Computed values

InN by PBE+D3(BJ) → volume of the conventional unit cell (Z = 2) 63.02 Å³, volume per atom 15.76 Å³